We ran r2SCAN on rhombohedral ZnIr3Y2 (R-3m, no. 166) and found that its ε_2^inter(0.5 eV) is 77, its ε_2^inter(0.75 eV) is 54, its ε_2^inter(1 eV) is 49, its ε_2^inter(1.25 eV) is 37, its ε_2^inter(1.5 eV) is 28 and its ε_2^inter(2 eV) is 18.
When Cd 3d core electrons in zinc-blende CdS (reference: cadmium, in space group 194) is calculated with r2SCAN, the VBM-referenced binding energy (BE) is 404.00 eV, the binding energy shift ΔE_B is -1.20 eV, the ΔBE (initial-state contribution) is -2.35 eV and the BE shift due to core-hole screening is 1.15 eV.
When hexagonal AuPd3YB (P6/mmm, no. 191) is calculated with r2SCAN, the Y 4d projected DOS at the Fermi level (states/eV per Y atom) is 0.62, the Pd 4d projected DOS at the Fermi level (states/eV per Pd atom) is 0.18, the Au 5d projected DOS at the Fermi level (states/eV per Au atom) is 0.073 and the B 2p projected DOS at the Fermi level (states/eV per B atom) is 0.37.
When hexagonal V6ScGe6 (P6/mmm, no. 191) is calculated with r2SCAN, the Sc 3d projected DOS at the Fermi level (states/eV per Sc atom) is 0.13, the V 3d projected DOS at the Fermi level (states/eV per V atom) is 0.40, the Ge 4s projected DOS at the Fermi level (states/eV per Ge atom) is 0.007 and the Ge 4p projected DOS at the Fermi level (states/eV per Ge atom) is 0.063.